Simulation summary

In₈Te₅SeS₂, 2D sheet | PET-MAD-S 1.6 (machine-learned potential) | ΔE_mix vs. isostructural 2D In₄Se₃S and 2D In₄Te₃S: 0.331 meV atom⁻¹